First-principles data

β-Al0.5Ga1.5O3/β-AlIn0.5Ga0.5O3 on β-Al0.5Ga1.5O3(010) / a dielectric-dependent hybrid + spin-orbit coupling / electron barrier from the first layer into the second -0.536 eV / calculated first layer's gap 5.583 eV / calculated second layer's gap 5.173 eV
Be2Hg2STe3 (Pmm2) / optB86b-vdW / volume 26.2 Å³ per atom
Y2CoOs3 (R-3m, rhombohedral) / r²SCAN / site moments (Y) -0.07 μB / site moments (Co) 1.50 μB
Na3GaRh2O6 (C2/m, monoclinic) / r²SCAN / mean Bader charge (Na) 0.87 e / mean Bader charge (Ga) 1.91 e / mean Bader charge (Rh) 1.28 e / mean Bader charge (O) -1.18 e